Computed values

Calculations on the Ir/Si(111) interface with r2SCAN with HSE06 band edges yield a Schottky barrier to the conduction band of 0.651 eV and a Schottky barrier to the valence band of 0.468 eV. Experiment gives Ir on Si a Schottky barrier for electrons of 0.77 eV (300 K, n-type; average where reported values spread) and a Schottky barrier for holes of 0.25 eV ((001) face, laterally homogeneous, image-force corrected, I/V).
With r2SCAN+SOC, we obtain for hole carriers in sulvanite Cu₃NbSe₄ (P4̄3m, No. 215) a Seebeck coefficient S at T = 600 K and doping concentration 1e+18 cm⁻³ of 669 uV/K, a Seebeck coefficient S at T = 600 K and doping concentration 1e+19 cm⁻³ of 471 uV/K, a Seebeck coefficient S at T = 600 K and doping concentration 1e+20 cm⁻³ of 279 uV/K and a Seebeck coefficient S at T = 600 K and doping concentration 1e+21 cm⁻³ of 119 uV/K.
Calculations on the (10-17) surface of Mg2SeS (R-3m) (ending in half a plane of S over Mg) with DFT-r2SCAN yield a calculated forbidden gap width at the crystal surface of 2.66 eV.
Calculations on Hᵢ in monoclinic Ag₂In₂Se₃S (C2, No. 5) (in the growth limit that most favours this defect) with r2SCAN+rVV10 with HSE06 band edges yield a defect formation energy ΔH_D,q (q = +1, E_F = E_V) of 0.51 eV, a defect formation energy ΔH_D,q (q = 0, E_F = E_V) of 1.66 eV and a defect formation energy ΔH_D,q (q = -1, E_F = E_V) of 3.14 eV.
With DFT-r2SCAN, we obtain for the (021) face of orthorhombic ordered Hf₁.₅Zr₁.₅N₄ (Pmmn, No. 59) (remark: may be polar) a specific surface energy of 1.94 J m⁻².
Calculations on the (110) face of cubic Zr₂TcRu (Fm3̄m, No. 225) with the study of adsorption in HSE06 (starting from r2SCAN's structures) yield an adsorption energy E_ads of H at the HSE06 level of -1.334 eV.
Calculations on hexagonal WPt₅ (P6̄2m, No. 189) (uniaxial strain ε = +1% along [11̄00]) with DFT-r2SCAN yield a lowest Γ-point phonon frequency excluding acoustic modes (imaginary reported as negative) of 71.61 cm⁻¹.
With DFT-PBEsol, we obtain for tetragonal BaAl₂PtAu (I4mm, No. 107) a formation energy of -0.76 eV/atom.
Calculations on orthorhombic BeSiO₃ (C222, No. 21) with DFT-r2SCAN yield a shear elastic modulus of 92 GPa and an E of 226 GPa.
With DFT-HSE06, we obtain for the S_O-Liᵢ complex in ZnO (remark: shallow levels aren't counted) a sole stable charge state q of 1 e.
Calculations on cubic GaPuF₆ (Fm3̄m, No. 225) with r2SCAN+U yield a calculated E_g^dir of 2.17 eV and a calculated E_g^SOC of 1.93 eV.
Calculations on monoclinic MgSn₅Te₆ (C2/m, No. 12) with r2SCAN+rVV10 yield an electron effective mass of 0.22 mₑ.